the study of adsorption in HSE06 (starting from r2SCAN's structures) predicts that the (001) surface of tetragonal BaZrN2 [P4/nmm] (remark: at this coverage) has a ΔE_H* (HSE06) of -0.11 eV.